First-principles data

[r²SCAN+rVV10] glassy Sn0.08Se0.92 (remark: a learned potential made the glass): density ρ = 4.375 g/cm³, modulus of elasticity in tension = 13.514 GPa, mean coordination number ⟨r⟩ = 2.167, average bond length = 2.425 Å, energy of formation = 0.004 eV per atom
[r2SCAN] SrCuOsO5 (space group C2/c): μ_Cu = -0.12 μ_B, μ_Os = 0.49 μ_B
[r²SCAN+rVV10] CaLa2ScTe4 (space group P2/m): free-carrier plasma frequency = 3.66 eV, rms Fermi velocity ⟨v_F²⟩^(1/2) = 5.20 ×10⁵ m/s, ρ·λ = 20.5 ×10⁻¹⁶ Ω m², minimum plasma frequency = 3.46 eV, ωp,max = 3.78 eV, product of bulk resistivity and mean free path (ρ0λ) along the optimal axis = 19.3 ×10⁻¹⁶ Ω m²
[RPA@r²SCAN] CoNiV2As4 (space group P-3m1): E_f = -0.35 eV per atom
[vdW-DF3-opt2] HfTa2 (space group P6/mmm): lowest q = 0 optical phonon frequency ν_opt (minus sign if imaginary) = -79.53 cm⁻¹
[r²SCAN+rVV10 with HSE06 band edges] film of AgMg(110) on rock salt-type MgO(110): Schottky barrier height for electrons = 2.72 eV
[LDA] MoReS4 (space group C2/m), sheet, 2 layers: work function φ = 5.99 eV
[r2SCAN] La4AgAl (space group P21/m): 400–700 nm absorption cross section per volume of a sphere in water in the small-particle limit = 19 μm²/μm³, 700–1350 nm absorption cross section per volume of a sphere in water in the small-particle limit = 4.3 μm²/μm³
[r2SCAN] V6MnNi (space group Pm-3): average volume per atom = 12.7 Å3/atom
[r2SCAN] full-Heusler Cu2MnIn: mean linear thermal expansion coefficient at room temperature within the full quasi-harmonic approximation (r2SCAN) = 21.1 ×10⁻⁶ K⁻¹, fraction of the positive contribution to thermal expansion canceled by modes with negative Grüneisen parameters at room temperature (r2SCAN) = 0.00 %
[HSE06] Mg2Cu3Zn (space group P63/mmc), Li substituting for Zn, 1 in 6: energy of substitution = 0.39 eV
[r2SCAN] ScPuO4 (space group R-3m): calculated band-gap energy = 1.02 eV
[r²SCAN+rVV10] Sr5In2Bi6 (space group Pbam): centre of gravity of the occupied Bi 6p states with respect to the Fermi energy = -2.00 eV
[r2SCAN] LiClO4·H2O (space group C2/c): average QTAIM atomic volume of Li = 3.2 Å³, average QTAIM atomic volume of H = 2.0 Å³, average QTAIM atomic volume of Cl = 5.2 Å³, average QTAIM atomic volume of O = 15.6 Å³
[r²SCAN+rVV10] K2GdCl5 (space group Pnma): mean energy of the filled chlorine 3p states measured from the valence band edge = -1.11 eV
[r2SCAN] La3NpO7 (space group P-1): effective mass mn* for electrons 6° away from the c axis = 17 m_e, effective mass of electrons at an angle of 6° to the crystallographic b axis = 28 m_e